Computed values

vdW-DF2 run on Hf3MoGa2 [P2/m] finished: density of states N(E) averaged over approximately EF ± 0.4 eV = 0.435 states/eV per atom
r2SCAN+rVV10 with HSE06 band edges run on Ia-3 Gd2O3(110) on P42/mnm MgF2(100) (remark: 4f levels left out) finished: ΔEv (Gd₂O₃ relative to MgF₂) = 3.83 eV, ΔEc (Gd₂O₃ relative to MgF₂) = -0.41 eV